DFT results

Q: What does r²SCAN give for Sr₄Ti₅P₂O₉ in P4/mbm (wavelength: 555, thickness: 200)?
A: The plasma energy (minimum over polarisation directions) is 0.68 eV, the intermediate-to-maximum principal plasma frequency ratio is 1, the reflectance R at λ = 555 nm is 17 %, the quasi-static Q_LSPR (−ε_1/ε_2) at 555 nm is 0.00, the L* colour parameter is 48 and the red–green coordinate a* is -5.

Q: What does GGA-PBEsol give for InAg2Sb in P-6m2?
A: The lowest ω_opt(Γ) (< 0 if imaginary) is 85.33 cm⁻¹, the ab-plane electron-phonon resistivity at room temperature is 13.50 μΩ-cm, the phonon resistivity ρ_ph parallel to c at room temperature is 19.89 μΩ-cm, the λ_e-ph is 0.522 and the electron mean free path (EMFP) at room temperature is 8.680 nm.